[r2SCAN] La3CeNd2N6 (lanthanum cerium neodymium nitride) (No. 12): volume = 17.6 Å³ per atom
[r2SCAN] SnTa2O6 (tin tantalum oxide) (No. 62): shear modulus = 51 GPa, Young's modulus = 121 GPa
[HSE06] PbAlBHfSe6 (No. 146): mean electron mass = 0.37 electron masses
[r2SCAN] K3Hg2Cl2F5 (No. 139): volume = 20.9 Å³ per atom